DFT results

Compound; Space group; Case; Method; Remark; Result
rocksalt PbS; -; hole transport; r²SCAN + SOC; The undoped crystal's own electrons and holes change the coefficient by 10 μV/K or more up to 10¹⁸ per cm³ at 300 K, up to 10¹⁹ at 600 K and up to 10¹⁹ at 900 K, and the second set's often at heavier doping and lower temperature too. Those values hang on the gap, and on giving electrons and holes the same relaxation time. r2SCAN usually makes a gap too narrow. HSE06 gives these bands a gap of 0.29 eV; "Seebeck coefficient at 300 K and a carrier concentration of 1e+18 cm⁻³ 266 μV K⁻¹; Seebeck coefficient at 300 K and a carrier concentration of 1e+19 cm⁻³ 131 μV K⁻¹; Seebeck coefficient at 300 K and a carrier concentration of 1e+20 cm⁻³ 55 μV K⁻¹"
Ga₂SnTe; No. 122; -; revTPSS; -; heat of formation -0.09 eV atom⁻¹
YScO₃; No. 185; point defect Hᵢ, in the growth environment that most promotes this defect; r²SCAN with HSE06 band edges; further charges may be stable; "formation energy E_f of the defect with charge +1 for a Fermi level at the top of the valence band -1.71 eV; formation energy E_f of the defect with charge -1 for a Fermi level at the top of the valence band 4.45 eV"
Y₃PdCu₂(110) slab; No. 123; thickness t = 9.7 Å; r²SCAN+rVV10; -; average DOS within approximately ±0.2 eV of the Fermi level 0.809 states/eV per atom
Ca₃TeO₆; No. 148; -; r2SCAN meta-GGA; -; "electron effective mass for density of states calculations 0.61 m₀; effective density of states at the conduction band edge at 300 K 1.2e+19 per cm³; energy separation between the two lowest conduction bands 0.81 eV; hole mass 4.2 m₀; density of states effective mass of holes 9.2 m₀; hole effective density of states (Nv) at 300 K 7e+20 per cm³"
BaSrLaRuO₆; No. 146; -1.5% uniaxial deformation along [11-20]; HSE06 hybrid DFT; not the ground state; lowest ω_opt(Γ) (< 0 if imaginary) 64.74 cm⁻¹
TaVF₆; No. 166; -; r²SCAN + SOC; -; "orbital magnetic moment of tantalum with spins along c 0.013 μB; orbital magnetic moment of vanadium with spins along c -0.033 μB; Ta orbital moment for magnetization along the a axis -0.252 μB; V orbital moment for magnetization along the a axis -0.032 μB"
Zr5W4; I4/mmm; on the lattice of Nb5W4; GGA-PBEsol; -; computed VBM–CBM gap 0.00 eV
CuIn₂BiSe₂; No. 119; -; r2SCAN meta-GGA; -; lowest ω_opt(Γ) (< 0 if imaginary) 22.78 cm⁻¹
ZrCuSiP(001) slab; No. 129; top layer 2 Cu, then P; r2SCAN meta-GGA; -; work function 4.92 eV
Ba₂Bi₃; No. 71; -; r²SCAN+rVV10; -; "real part of the dielectric function at 633 nm 2.5; imaginary part of the dielectric function at 633 nm 15"
C10H8Cl2CoN2; P-1; -; r²SCAN+rVV10; -; Co local moment 2.48 μB